DFT results

CaInAlF6 in P312, positive charge carriers (holes)
functional: HSE06 + SOC
thermopower S with 1e+18 carriers/cm³ at 900 K: 791 μV/K
thermopower S with 1e+19 carriers/cm³ at 900 K: 592 μV/K
thermopower S with 1e+20 carriers/cm³ at 900 K: 394 μV/K
thermopower S with 1e+21 carriers/cm³ at 900 K: 200 μV/K

Zr2FeN in P63/mmc
functional: HSE12s
total magnetic moment per atom: 0.33 μB per atom

CaTi3N4 in R-3m
functional: r2SCAN
crystallographic density Dx: 4.78 g/cm³
energy above the convex hull of competing phases: 13 meV atom⁻¹
cohesive energy: 6.19 eV/atom
N(EF): 0.26 per eV per atom

YAuIn2 in P4/mmm
functional: r2SCAN
formation energy: -0.58 eV/atom

Sc5Ir4Pd in P4/mmm
functional: r2SCAN
EFG asymmetry parameter η at the Pd site: 0.00

MgZnSb4 in Pc, temperature: 900, bands: hse06, carriers: holes, doping: 19
functional: phonons at Γ and the response to a field (r2SCAN)
relative permittivity εr (static, AMSET input): 12.1
effective polar optical phonon energy: 21 meV

RhBi2 in P-1
functional: r2SCAN+rVV10
σ_abs/V for a small spherical nanoparticle in water at λ = 400–700 nm: 12 μm²/μm³
σ_abs/V for a small spherical nanoparticle in water at λ = 700–1350 nm: 4.2 μm²/μm³

Y4OsBr4 in C2/c, T/K = 300
functional: r2SCAN+rVV10
lattice heat conductivity: 1.7 W/m·K
lattice thermal conductivity κ_pure of isotopically pure material: 1.7 W/m·K
κph with boundary scattering for 100 nm grains: 1.3 W/m·K
thermal diffusivity of the lattice: 1.2 mm²/s
isochoric volumetric heat capacity: 1.41 MJ/(m³ K)
specific-heat-weighted anharmonic phonon linewidth in percent of frequency: 1.8

I4/mcm TiSb2(101) on F-43m GaAs(110)
functional: r2SCAN+rVV10
shortest nearest-neighbor distance across the interface: 2.60 angstrom
interfacial dipole shift: -0.26 eV

Ca2MgN2 in C2/m
functional: r2SCAN
remark: without LO-TO splitting
highest Γ-point phonon frequency: 572 cm^-1

CdSe0.977O0.023 in P63mc, statistically disordered mixed crystal
functional: r2SCAN+rVV10
ΔH_mix: 6.3 meV atom⁻¹
alloy interaction parameter: 0.564 eV per shared site
crystallographic density Dx: 5.63 g/cm³
excess volume over the linear Vegard interpolation between end members: -0.1 %

Sc2PtZn16 in R3m
functional: r2SCAN
ρλ along the worst axis: 23.0 ×10⁻¹⁶ Ω m²